Computed values

trigonal Au6MgCa2 (P-3m1) | r2SCAN | reflectance at 450 nm 60 % | reflectance at 550 nm 74 % | reflectance at 633 nm 73 % | reflectance at 650 nm 73 %
hexagonal CuCa2Ge3 (P6/mmm) | r2SCAN | reflectance at 450 nm 51 % | reflectance at 550 nm 44 % | reflectance at 633 nm 39 % | reflectance at 650 nm 39 %
tetragonal ZnNi2Sc3 (P4/mmm) | r2SCAN | reflectance at 450 nm 37 % | reflectance at 550 nm 34 % | reflectance at 633 nm 37 % | reflectance at 650 nm 39 %
tetragonal ordered YPd2Ge0.5Si1.5 (P-4m2) | r2SCAN | reflectance at 450 nm 43 % | reflectance at 550 nm 50 % | reflectance at 633 nm 60 % | reflectance at 650 nm 60 %
hexagonal Al6Zr2Y (P6/mmm) | r2SCAN | reflectance at 450 nm 47 % | reflectance at 550 nm 48 % | reflectance at 633 nm 50 % | reflectance at 650 nm 50 %
Mg2CuZn (P4/mmm) | r2SCAN | reflectance at 450 nm 84 % | reflectance at 550 nm 87 % | reflectance at 633 nm 87 % | reflectance at 650 nm 87 %
tetragonal SnMgLa2C (P4/mmm) | r2SCAN | reflectance at 450 nm 47 % | reflectance at 550 nm 42 % | reflectance at 633 nm 44 % | reflectance at 650 nm 45 %
VCo6Ga (P4/mmm) | r2SCAN | reflectance at 450 nm 58 % | reflectance at 550 nm 65 % | reflectance at 633 nm 66 % | reflectance at 650 nm 65 %
hexagonal InAu3 (P63/mmc) | r2SCAN | reflectance at 450 nm 59 % | reflectance at 550 nm 61 % | reflectance at 633 nm 61 % | reflectance at 650 nm 63 %
rhombohedral CuRhNi2Sc4 (R-3m) | r2SCAN | reflectance at 450 nm 33 % | reflectance at 550 nm 39 % | reflectance at 633 nm 49 % | reflectance at 650 nm 52 %
tetragonal SnIn3Pd4Sr2 (P-4m2) | r2SCAN | reflectance at 450 nm 49 % | reflectance at 550 nm 72 % | reflectance at 633 nm 76 % | reflectance at 650 nm 76 %
tetragonal VCrMg6O8 (P4/mmm) | r²SCAN+U | reflectance at 450 nm 8 % | reflectance at 550 nm 7 % | reflectance at 633 nm 6 % | reflectance at 650 nm 6 %
tetragonal RhCoCaSi2 (I-4m2) | r2SCAN | reflectance at 450 nm 41 % | reflectance at 550 nm 46 % | reflectance at 633 nm 45 % | reflectance at 650 nm 47 %
Mg5NiAu4 (P4/mmm) | r2SCAN | reflectance at 450 nm 81 % | reflectance at 550 nm 80 % | reflectance at 633 nm 80 % | reflectance at 650 nm 80 %
tetragonal PdRuY2 (P4/mmm) | r2SCAN | reflectance at 450 nm 45 % | reflectance at 550 nm 52 % | reflectance at 633 nm 55 % | reflectance at 650 nm 55 %
hexagonal Ga2Sr (P6/mmm) | r2SCAN | reflectance at 450 nm 36 % | reflectance at 550 nm 45 % | reflectance at 633 nm 54 % | reflectance at 650 nm 54 %